Computed values

EAM (force field) predicts that Ni5Pd3Ag2 (space group C2) has a G$_H$ of 38.55 GPa, a VRH-averaged elastic modulus E of 106.0 GPa, a maximum zone-centre vibrational frequency of the computational cell of 240.6 cm^-1, a mixing energy relative to Pd$_4$Ag and Ni$_4$Ag in the Immm structure of 36.82 meV/atom, a polycrystalline Poisson's ratio ν (Hill average) of 0.375 and a v$_L$ (polycrystal) of 4.381 km s⁻¹.
r2SCAN with HSE06 band edges predicts that the a-HfSiO$_4$/crystalline HfC interface, interfacial oxygen 7 nm⁻² (remark: a learned potential made the glass; doubtful) has a Schottky barrier to the valence band of 4.604 eV.
r²SCAN gives an isolated La impurity in 211 MAX phase AlV$_2$C (remark: it replaces Al) a dissolution energy at saturation of 3.25 eV and a volume change ΔV of 13.0 Å³ per solute atom.
r²SCAN predicts that PtRu$_5$Y$_6$ (space group Immm, No. 71) has an occupation n_4d per Y atom of 2.0, a centre of gravity of the occupied Y 4d states with respect to the Fermi energy of -1.94 eV, an occupation n_4d per Ru atom of 7.5, a centre of gravity of the occupied Ru 4d states with respect to the Fermi energy of -1.45 eV, an occupation n_5d per Pt atom of 9.0 and a centre of gravity of the occupied Pt 5d states with respect to the Fermi energy of -3.47 eV.
HSE06 + SOC gives holes in Zn(NH3)CO3 (space group Pna21) (remark: The holes are so heavy that they may hop rather than move in bands, which the calculation assumes) a (S²σ/τ)_max at room temperature of 10 ×10¹⁰ W/(m K² s), a (S²σ/τ)_max at T = 600 K of 16 ×10¹⁰ W/(m K² s) and a (S²σ/τ)_max at T = 900 K of 18 ×10¹⁰ W/(m K² s).
r²SCAN gives Ta$_3$PaO$_{10}$ (space group Fddd, No. 70) an energy above hull (E$_{hull}$) of 0.0 meV/atom, a cohesive energy (E$_{coh}$) of 7.49 eV per atom, a ρ$_{calc}$ of 8.18 g cm⁻³ and a ΔH$_f$ (incl. SOC) of -3.298 eV per atom.
r²SCAN predicts that Ti$_4$PN$_2$ (space group Cmcm, No. 63) has a bulk modulus B of 214 GPa.
HSE06 + SOC gives conduction-band electrons in ordered BaSe$_{1.5}$S$_{0.5}$ (space group P1, No. 1) a (S²σ/τ)_max at room temperature of 51 ×10¹⁰ W/(m K² s), a (S²σ/τ)_max at T = 600 K of 85 ×10¹⁰ W/(m K² s) and a (S²σ/τ)_max at T = 900 K of 110 ×10¹⁰ W/(m K² s).